Calculated properties

NiGeTaO6 (P42nm) was studied in r2SCAN+U, where its electron effective mass equals 2.20 electron masses. Within r2SCAN+rVV10, UCo2Ni2In (Pm) is found to have a formation energy of -0.06 eV per atom. Fe$_2$(SeO$_3$)$_3$ (ferric selenite) (P6$_3$/m) was studied in r2SCAN+U, where its hole mass (in the ab plane) equals 8.4 m_e and its hole mass (along c) equals 3.2 m_e. Within r2SCAN+rVV10, As1 B1 Ba3 S7 (Pnma) (T = 300 K) is found to have a lattice thermal conductivity of 0.54 W/(m K), an isotopically pure lattice thermal conductivity of 0.55 W/(m K), a lattice thermal conductivity in 100 nm grains of 0.49 W/(m K), a lattice thermal diffusivity of 0.38 mm²/s, an isochoric heat capacity of 1.40 MJ/(m³ K) and a heat capacity weighted anharmonic linewidth percent of frequency of 5.4. Mn1 Si1 Zr1 (P-62m) was studied in DFT (r2SCAN), where its volume equals 16.3 Å³ per atom. Cd3 Mg2 S6 Zn1 (C222) was studied in DFT-LDA, where its electron effective mass equals 0.16 electron masses. Within r2SCAN+rVV10, MoSeS (molybdenum sulfide selenide) (P-3m1) (T = 600 K) is found to have a cubic forces at classical thermal displacements percent of harmonic of 16, a four phonon percent of heat carrying phonons scattering of 3 and a tunnelling percent of conductivity of 0.00. Within DFT (r2SCAN), Ag1 Sc4 Zn3 (R-3m) is found to have an electrons per atom (filled shells, Sc 3d) of 2.1, a band centre from the Fermi level (filled shells, Sc 3d) of -1.60 eV, an electrons per atom (filled shells, Ag 4d) of 9.7, a band centre from the Fermi level (filled shells, Ag 4d) of -5.42 eV, an electrons per atom (filled shells, Zn 3d) of 9.9 and a band centre from the Fermi level (filled shells, Zn 3d) of -7.24 eV. Within DFT (r2SCAN), Rh1 Ta1 Zn1 (P6$_3$/mmc) is found to have a resistivity times mean free path along worst axis of 10.5 ×10⁻¹⁶ Ω m². BaAu6Sn2 (P4/mmm) was studied in DFT (r2SCAN), where its reflectance (450 nm) equals 66 %, its reflectance (550 nm) equals 65 %, its reflectance (633 nm) equals 61 % and its reflectance (650 nm) equals 58 %. Within DFT (r2SCAN), O6 Rb2 Te1 Th1 (Fm-3m) is found to have a mean Bader basin volume (Rb) of 21.3 Å³, a mean Bader basin volume (Th) of 17.7 Å³, a mean Bader basin volume (Te) of 8.6 Å³ and a mean Bader basin volume (O) of 14.2 Å³. Cr2NiPtN (P4/mmm) was studied in rev-vdW-DF2, where its magnetic moment equals 0.83 μB per atom.